Simulation summary

Compound & Space group & System & Theory & Remark & Result \\
\hline
CaCuZn2 & Cmcm & - & DFT (r2SCAN) & - & states at the Fermi level per eV per atom of its element (Ca 3d) 0.52; states at the Fermi level per eV per atom of its element (Cu 3d) 0.066; states at the Fermi level per eV per atom of its element (Zn 3d) 0.007 \\
hexagonal AuTaS2 (gold tantalum sulfide) & P-6m2, No. 187 & - & DFT (r2SCAN) & - & interband onset 0.86 eV; sunlight absorbed by an opaque piece 60 %; daylight through a 10 nm film 30 %; width of hyperbolic range 0.00 eV; mean interband ε2 from 800 to 2500 nm 3.6 \\
Sr4Al6O12Te sodalite & - & - & an optimally tuned hybrid (PBE-based, with a spin-orbit correction) & - & calculated excess of the least direct gap over the band gap, by the optimally tuned hybrid 0.00 eV \\
tetragonal Fe2RhAu intermetallic & I4/mmm, No. 139 & - & DFT (r2SCAN) & - & colour CIELAB (L*) 82; colour CIELAB (a*) 2; colour CIELAB (b*) 5; colour CIELAB (C*) 5 \\
orthorhombic HfZrFeNi intermetallic & Amm2, No. 38 & - & optB86b-vdW & - & density of states within about 0.4 eV of the Fermi level 0.917 states/eV per atom \\
Sr11Re4O24 & I41/a & - & DFT (r2SCAN) & - & density 6.31 g/cm³ \\
cubic Sc6Ga2O (scandium gallium oxide) & Fm-3m, No. 225 & (311) facet & r²SCAN+rVV10 & - & work function 3.48 eV \\
orthorhombic Rb2MgI3Cl & Immm, No. 71 & - & EV93 & - & calculated smallest direct gap 3.603 eV \\
hexagonal Ti7Bi2 intermetallic & P-62m, No. 189 & - & DFT (r2SCAN) & - & resistivity times mean free path along worst axis 37.1 ×10⁻¹⁶ Ω m²; spin polarisation of current 11 % \\
monoclinic Pb4MnSn11Te16 (lead manganese tin telluride) & Cm, No. 8 & - & r²SCAN+rVV10 & - & largest atomic moment 4.51 μB; magnetisation 0.00 T; lead of parallel spins over the best other order -5 meV per magnetic atom \\
K2HfO3 & Cmcm & - & r²SCAN0 & without LO-TO splitting & highest zone-center phonon 766 cm-1 \\
rhombohedral YAu4In3 intermetallic & R-3m, No. 166 & - & DFT (r2SCAN) & - & field gradient Vzz (Y) 1.31 ×10²¹ V/m²; field gradient's asymmetry (Y) 0.00 \\